{"formula": "TiMoCr2C2", "sg": "P4mm", "xc": "SevenNet-0 (machine-learned potential)", "cell volume (6 atoms) [Å³]": 64.77}
{"formula": "Co2FeAl", "sg": "P4/mmm, no. 123", "xc": "r2SCAN", "unit-cell volume (Z = 1) [Å³]": 45.48}